- intermetallic MgZrCo₂Ni₂ (P4̄m2), 2:2 superlattice: DFT (r2SCAN) (remark: doubtful) energy of formation -0.27 eV/atom
- ScRuAs (P-62m): DFT (r2SCAN) resistivity times mean free path along worst axis 101 ×10⁻¹⁶ Ω m²